Simulation summary

compound & space group & method & result \\
\hline
SnO2 (tin dioxide) & Pbca, no. 61 & PET-OMat-S (machine-learned potential) & cell volume V (Z = 8) 316.5 Å³ \\
barium manganese fluoride Ba2MnF6 & I4/mmm, no. 139 & r2SCAN+U & cell volume V (18 atoms) 284.2 Å³; volume per atom 15.79 Å³ \\
SiOs & Pm-3m & PET-MAD-S 1.6 (machine-learned potential) & unit cell volume (Z = 1) 25.18 Å³ \\
KRb2Ag3BiSb & R3m, no. 160 & optB88-vdW & unit cell volume (hexagonal axes, 24 atoms) 786.4 Å³ \\
TaAu intermetallic & Cmme, no. 67 & r2SCAN+SOC & unit cell volume (Z = 4) 140.0 Å³ \\
Ti12PtIn3 intermetallic & P4/mmm, no. 123 & DFT (r2SCAN) & cell volume V 289.3 Å³; number of atoms in the cell 16; volume per atom 18.08 Å³ \\
NaGaO2 (sodium gallate) & P6_3/mmc, no. 194 & DFT (PBEsol) & conventional cell volume 98.88 Å³; number of atoms in the cell 8; volume per atom 12.36 Å³ \\
nickel aluminum fluoride NiAlF6 & P-1, no. 2 & r2SCAN+U & unit cell volume 84.48 Å³; number of formula units Z 1 \\
MoAl2 & P6/mmm & DFT (r2SCAN) & unit cell volume 44.92 Å³; number of formula units Z 1; volume per atom 14.97 Å³ \\
GaAl2BN4 & P2/m, no. 10 & hybrid DFT (HSE06) & conventional cell volume (8 atoms) 64.93 Å³ \\
BaPd2P2 & P4/mmm & HSE03+SOC & unit-cell volume (5 atoms) 104.8 Å³ \\
cobalt nickel silicide Co7NiSi8 & R3, no. 146 & GFN1-xTB (tight binding) & unit cell volume (hexagonal axes) 556.2 Å³; number of atoms in the cell 48; volume per atom 11.59 Å³ \\
strontium magnesium zinc nitride SrMg5Zn12N12 & P-31m, no. 162 & HSEsol & unit cell volume 333.0 Å³; number of atoms in the cell 30 \\
Hf2CSb & P6_3/mmc, no. 194 & DFT (r2SCAN) & unit cell volume (8 atoms) 138.5 Å³ \\
tetragonal CeC2 & I4/mmm & r2SCAN0 & unit cell volume (Z = 2) 97.92 Å³ \\
Ti5Ni6Al intermetallic & Immm, no. 71 & MACE-MPA-0 (machine-learned potential) & unit cell volume 323.6 Å³; number of atoms in the cell 24 \\
Pb3SiO8 & R-3 & PET-OMat-S (machine-learned potential) & unit-cell volume (hexagonal axes) 425.5 Å³; number of atoms in the cell 36 \\
HgBe3S3Se & P3m1, no. 156 & DFT (PBE) & cell volume V (Z = 1) 142.4 Å³; volume per atom 17.80 Å³ \\
magnesium strontium antimonide MgSr2Sb2 & P-3m1, no. 164 & DFT-LDA & conventional cell volume (5 atoms) 163.0 Å³ \\
LiCa2Mn2Si5O14(OH) & P-1 & r2SCAN+U & unit cell volume (52 atoms) 591.8 Å³ \\
Eu3Y3O2N4 & P4/mmm, no. 123 & DFT (r2SCAN) & unit cell volume (Z = 1) 183.8 Å³ \\
GaAlAsSb & Pmm2, no. 25 & DFT (PBEsol) & volume of the unit cell (4 atoms) 103.2 Å³ \\
GdRhIn5 & P4/mmm & DFT (r2SCAN) & unit cell volume (7 atoms) 160.7 Å³; volume per atom 22.96 Å³ \\
cadmium zinc oxide CdZn3O4 & P-4m2, no. 115 & DFT (PBEsol) & cell volume 101.9 Å³; number of formula units Z 1 \\